| Compound | Symmetry | Theory | Remark | Result |
|---|---|---|---|---|
| Ca4Sb2Te | I-42d | HSE06 + SOC | - | intrinsic charge-carrier density (ni, 900 K) 5.7e+15 per cm³ |
| orthorhombic SrCuScTe2S | Cmcm | r²SCAN + SOC | The undoped crystal's own electrons and holes change the coefficient by 10 μV/K or more up to 10¹⁸ per cm³ at 600 K and up to 10¹⁹ at 900 K, and the second set's often at heavier doping and lower temperature too. Those values hang on the gap, and on giving electrons and holes the same relaxation time. r2SCAN usually makes a gap too narrow. HSE06 gives these bands a gap of 0.90 eV | intrinsic charge-carrier density (ni, 300 K) 1.2e+15 per cm³; intrinsic charge-carrier density (ni, 600 K) 3.5e+17 per cm³; intrinsic charge-carrier density (ni, 900 K) 3.4e+18 per cm³ |
| orthorhombic CaYCuSe2S | Cmcm | r²SCAN + SOC | - | intrinsic charge-carrier density (ni, 600 K) 2.2e+14 per cm³; intrinsic charge-carrier density (ni, 900 K) 3.3e+16 per cm³ |
| tetragonal Ba4BiAsO | I4mm | r²SCAN + SOC | The undoped crystal's own electrons and holes change the coefficient by 10 μV/K or more up to 10¹⁸ per cm³ at 600 K and up to 10¹⁹ at 900 K, and the second set's often at heavier doping and lower temperature too. Those values hang on the gap, and on giving electrons and holes the same relaxation time. r2SCAN usually makes a gap too narrow. HSE06 gives these bands a gap of 0.70 eV | intrinsic charge-carrier density (ni, 300 K) 1.5e+14 per cm³; intrinsic charge-carrier density (ni, 600 K) 9.4e+16 per cm³; intrinsic charge-carrier density (ni, 900 K) 1.2e+18 per cm³ |
| sulvanite copper niobium selenide | P-43m | r²SCAN + SOC | - | intrinsic charge-carrier density (ni, 900 K) 2.6e+16 per cm³ |
| trigonal bismuth triiodide | P-31m | r²SCAN + SOC | The undoped crystal's own electrons and holes change the coefficient by 10 μV/K or more up to 10¹⁸ per cm³ at 900 K, and the second set's often at heavier doping and lower temperature too. Those values hang on the gap, and on giving electrons and holes the same relaxation time. r2SCAN usually makes a gap too narrow. HSE06 gives these bands a gap of 1.53 eV | intrinsic charge-carrier density (ni, 900 K) 5.4e+16 per cm³ |
| SrYAgSeS2 | Cmcm | r²SCAN + SOC | - | intrinsic charge-carrier density (ni, 900 K) 9e+14 per cm³ |